compound, space group, system, theory, result
Li6ZnSi3Te2Se8, "C2, monoclinic", -, HSE06 hybrid DFT, calculated energy gap 3.06 eV
delta′-NbN, "P6_3/mmc, hexagonal", -, DFT-LDA, density of states N(E) averaged over approximately EF ± 0.2 eV 0.212 states/eV per atom; ⟨vF⟩ 4.629 10⁵ m/s
ullmannite-type PdSbS, "P2_13, cubic", -, r2SCAN meta-GGA, elastic stiffness constant C11 156 GPa; elastic stiffness constant C12 64.1 GPa; elastic stiffness constant C44 31.3 GPa
(001) Ni5Al3 surface, "Cmmm, orthorhombic", "Ni2Al2-terminated, with Ni3Al beneath and, on the other side, Ni3Al-terminated, with Ni2Al2 beneath", r2SCAN meta-GGA, mean surface excess energy per unit area 2.32 J/m²; mean tensile surface stress averaged over in-plane directions 2.9 N/m